DFT results

tetragonal Sc2Mg2Ag (space group I4/mmm) was studied in r²SCAN, where its λ equals 0.39, its share of the total EPC constant due to the three lowest-frequency phonon branches equals 56 %, its critical temperature for superconductivity equals 0.12 K, its anisotropic superconducting transition temperature equals 0.14 K, its Tc (McMillan) equals 0.16 K and its Allen-Dynes superconducting critical temperature equals 0.16 K.

rhombohedral Hf2ZrN2 (space group R-3m) was studied in PBEsol + SOC, where its λ equals 0.35, its share of the total EPC constant due to the three lowest-frequency phonon branches equals 26 %, its critical temperature for superconductivity equals 0.13 K, its anisotropic superconducting transition temperature equals 0.13 K, its Tc (McMillan) equals 0.16 K and its Allen-Dynes superconducting critical temperature equals 0.16 K.

Within r²SCAN, Sr2Pd3P3 (space group Immm) is found to have a λ of 0.39, a share of the total EPC constant due to the three lowest-frequency phonon branches of 26 %, a critical temperature for superconductivity of 0.19 K, an anisotropic superconducting transition temperature of 0.59 K, a Tc (McMillan) of 0.22 K and an Allen-Dynes superconducting critical temperature of 0.22 K.

ε-NiIn (space group P6/mmm) was studied in r²SCAN, where its λ equals 0.18, its share of the total EPC constant due to the three lowest-frequency phonon branches equals 18 %, its critical temperature for superconductivity equals 0.00 K, its anisotropic superconducting transition temperature equals 0.00 K, its renormalized Sommerfeld coefficient γ0(1 + λep) equals 2.3 mJ/(K² mol of formula units) and its density of states at the Fermi level for both spins equals 0.41 per eV per atom.

Within PBEsol + SOC, half-Heusler LiInSn (space group F-43m) is found to have a λ of 0.07, a share of the total EPC constant due to the three lowest-frequency phonon branches of 53 %, a critical temperature for superconductivity of 0.00 K, an anisotropic superconducting transition temperature of 0.00 K, a renormalized Sommerfeld coefficient γ0(1 + λep) of 0.49 mJ/(K² mol of formula units) and a density of states at the Fermi level for both spins of 0.07 per eV per atom.

hexagonal HfZr2B6 (space group P6/mmm) was studied in r²SCAN, where its λ equals 0.13, its share of the total EPC constant due to the three lowest-frequency phonon branches equals 15 %, its critical temperature for superconductivity equals 0.00 K, its anisotropic superconducting transition temperature equals 0.00 K, its renormalized Sommerfeld coefficient γ0(1 + λep) equals 2.1 mJ/(K² mol of formula units) and its density of states at the Fermi level for both spins equals 0.09 per eV per atom.

cubic PaO2 (protactinium dioxide) (space group Fm-3m) was studied in PBEsol + SOC, where its λ equals 0.35, its share of the total EPC constant due to the three lowest-frequency phonon branches equals 28 %, its critical temperature for superconductivity equals 0.16 K, its anisotropic superconducting transition temperature equals 0.63 K, its Tc (McMillan) equals 0.20 K and its Allen-Dynes superconducting critical temperature equals 0.20 K.

Within GGA-PBEsol, antiperovskite Co3InN is found to have an electron-phonon mass enhancement parameter λ of minority-spin carriers of 0.31 and a transport EPC parameter in the minority spin channel of 0.35.